Calculated properties

In5P2Sb3 (R3m) | PET-MAD-S 1.6 (machine-learned potential) | G_VRH: 22.24 GPa | modulus of elasticity (Hill average): 58.00 GPa | elastic modulus C11: 81.47 GPa | elastic modulus C12: 32.72 GPa | elastic modulus C13: 30.59 GPa | elastic modulus C33: 93.85 GPa
V7Ni8Sr2Ba2SiO32 (P1) | r2SCAN+U | theoretical band gap: 0.3 eV
Cs2TeO4 (I4/mmm) | DFT-PBEsol (remark: doubtful: it relaxed to a cell whose proportions differ from the given one's by over 8%) | lowest zone-center optical phonon frequency (negative if imaginary): 75.54 1/cm | relative permittivity εr (electronic contribution, averaged over directions): 4.211 | zero-frequency electronic refractive index (directional average): 2.052
Ni4Zr3Sb2As2 (Fmm2), Ni_Zr (q = 0) center (10-fold site), 33-atom cell | DFT-PBEsol (remark: doubtful: it relaxed to a cell whose proportions differ from the given one's by over 8%) | total spin moment ms of the cell: 2.451 μB | largest atomic spin magnetic moment: 0.835 μB
Au2ScHgSi2 (P-6m2), +4.5% biaxial strain in the (0001) plane, other dimensions held | PET-OMAD-S (machine-learned potential) | elastic strain energy: 50.72 meV/atom | average in-plane normal stress (+ tensile, − compressive): 8.480 GPa
Co2AlGe (P4/mmm), on the lattice of Co2AlSi | DFT-HSE06 | magnetic moment per atom: 0.4 Bohr magnetons per atom
rutile MgF2 (P42/mnm) | B3LYP | G (polycrystalline average): 54.0 GPa | isotropic modulus of elasticity E: 137 GPa | polycrystalline Poisson's ratio ν: 0.269 | elastic modulus C11: 138 GPa | elastic modulus C12: 85.5 GPa | elastic modulus C13: 61.2 GPa; vs expt.: shear modulus 53.9 GPa, Young's modulus 139 GPa, Poisson's ratio 0.28 (298 K), C11 138 GPa (single crystal), C12 88 GPa (single crystal), C13 62 GPa (single crystal)
CrGaCsF6 (Imma) | r2SCAN+U | effective density of states at the valence band edge at room temperature: 3.8e+20 cm⁻³ | separation of the two highest valence bands in the VBM spin channel: 0.02 eV
AlGa5N6 (Pmm2) | GFN1-xTB (tight binding) | G_VRH: 54.05 GPa | modulus of elasticity (Hill average): 137.0 GPa | VRH Poisson's ratio: 0.267 | calculated Vickers hardness (empirical relation): 8.161 GPa | longitudinal acoustic velocity (polycrystalline average): 5.853 km s⁻¹ | S-wave velocity of the polycrystalline material: 3.299 km s⁻¹
ZnCu2GeSe2S2 (Fmm2) | DFT-r2SCAN | F_vib(50 K): 33 meV/atom | F_vib(100 K): 29 meV/atom | F_vib(200 K): 10 meV/atom | F_vib(298 K): -20 meV/atom | F_vib(600 K): -153 meV/atom | F_vib(1000 K): -388 meV/atom
LiK2CsBr4 (Cmcm) | r2SCAN+rVV10 | formation energy per atom: -1.9 eV/atom
Sn7Ni3 (Im-3m) | r2SCAN with the coupling to phonons | electronic heat capacity coefficient γel (r2SCAN functional): 23.89 mJ/(mol K²)